[r²SCAN+rVV10 and r²SCAN] orthorhombic Ge1 O1 Sr3 (Imma): frequency ω of the strongest infrared-active mode = 281 1/cm, integrated intensity of the strongest infrared absorption band = 649 km/mol, total intensity of the IR-active modes = 2925 km/mol, maximum polar-mode LO frequency ω_LO = 360 1/cm
[DFT-r2SCAN] triclinic O12 Y4 Zr3 (P1): frequency ω of the strongest infrared-active mode = 358 1/cm, integrated intensity of the strongest infrared absorption band = 2603 km/mol, total intensity of the IR-active modes = 19954 km/mol, maximum polar-mode LO frequency ω_LO = 718 1/cm
[r²SCAN and HSE06] orthorhombic BaCu2Ge3O9·H2O (Cmcm): frequency ω of the strongest infrared-active mode = 3386 1/cm, integrated intensity of the strongest infrared absorption band = 2562 km/mol, total intensity of the IR-active modes = 12693 km/mol, maximum polar-mode LO frequency ω_LO = 3415 1/cm
[DFT-r2SCAN] tetragonal Ba2 Cl1 In1 O3 (P4/nmm): frequency ω of the strongest infrared-active mode = 248 1/cm, integrated intensity of the strongest infrared absorption band = 1125 km/mol, total intensity of the IR-active modes = 3805 km/mol, maximum polar-mode LO frequency ω_LO = 615 1/cm
[DFT-r2SCAN] trigonal Ge1 In1 O3 (P-31m): frequency ω of the strongest infrared-active mode = 631 1/cm, integrated intensity of the strongest infrared absorption band = 1597 km/mol, total intensity of the IR-active modes = 3503 km/mol, maximum polar-mode LO frequency ω_LO = 761 1/cm
[DFT-r2SCAN] tetragonal Ag1 Ho1 Se2 (I4_1md): frequency ω of the strongest infrared-active mode = 172 1/cm, integrated intensity of the strongest infrared absorption band = 352 km/mol, total intensity of the IR-active modes = 1027 km/mol, maximum polar-mode LO frequency ω_LO = 216 1/cm
[r²SCAN+U and HSE06] PbMn(SO4)2 (P43212): frequency ω of the strongest infrared-active mode = 1061 1/cm, integrated intensity of the strongest infrared absorption band = 1961 km/mol, total intensity of the IR-active modes = 8141 km/mol, maximum polar-mode LO frequency ω_LO = 1221 1/cm
[r²SCAN+rVV10 and r²SCAN] monoclinic cesium tin trichloride: frequency ω of the strongest infrared-active mode = 163 1/cm, integrated intensity of the strongest infrared absorption band = 329 km/mol, total intensity of the IR-active modes = 915 km/mol, maximum polar-mode LO frequency ω_LO = 287 1/cm
[r²SCAN+rVV10 and r²SCAN] tetragonal Cu1 In1 Se4 Sn1 (I-4): frequency ω of the strongest infrared-active mode = 203 1/cm, integrated intensity of the strongest infrared absorption band = 366 km/mol, total intensity of the IR-active modes = 984 km/mol, maximum polar-mode LO frequency ω_LO = 238 1/cm
[DFT-r2SCAN] orthorhombic B2 C6 Ca1 (Fmm2): frequency ω of the strongest infrared-active mode = 1400 1/cm, integrated intensity of the strongest infrared absorption band = 3401 km/mol, total intensity of the IR-active modes = 9245 km/mol, maximum polar-mode LO frequency ω_LO = 1461 1/cm
[DFT-r2SCAN] orthorhombic Ba1 Cl1 N1 O3 (Pnma): frequency ω of the strongest infrared-active mode = 1338 1/cm, integrated intensity of the strongest infrared absorption band = 1045 km/mol, total intensity of the IR-active modes = 2518 km/mol, maximum polar-mode LO frequency ω_LO = 1467 1/cm
[r²SCAN+U and HSE06] Sr2FeGaO5 (Cmc21): frequency ω of the strongest infrared-active mode = 282 1/cm, integrated intensity of the strongest infrared absorption band = 867 km/mol, total intensity of the IR-active modes = 5867 km/mol, maximum polar-mode LO frequency ω_LO = 695 1/cm
[r²SCAN+rVV10 and HSE06] monoclinic C4H7CuNO5 (P2_1/c): frequency ω of the strongest infrared-active mode = 3118 1/cm, integrated intensity of the strongest infrared absorption band = 2616 km/mol, total intensity of the IR-active modes = 9859 km/mol, maximum polar-mode LO frequency ω_LO = 3467 1/cm
[DFT-r2SCAN] monoclinic sodium silicide (C2/c): frequency ω of the strongest infrared-active mode = 205 1/cm, integrated intensity of the strongest infrared absorption band = 62.1 km/mol, total intensity of the IR-active modes = 381 km/mol, maximum polar-mode LO frequency ω_LO = 504 1/cm
[r²SCAN+U and HSE06] Co2(AsO4)Cl (P21/m): frequency ω of the strongest infrared-active mode = 784 1/cm, integrated intensity of the strongest infrared absorption band = 758 km/mol, total intensity of the IR-active modes = 4125 km/mol, maximum polar-mode LO frequency ω_LO = 986 1/cm
[DFT-r2SCAN] tetragonal S1 Te1 Zn2 (P-4m2): frequency ω of the strongest infrared-active mode = 251 1/cm, integrated intensity of the strongest infrared absorption band = 489 km/mol, total intensity of the IR-active modes = 967 km/mol, maximum polar-mode LO frequency ω_LO = 295 1/cm